First-principles data

Within r²SCAN+rVV10, orthorhombic NpI₂Cl₃ (space group Imm2) is found to have a magnetic moment of 0.00 μB per atom.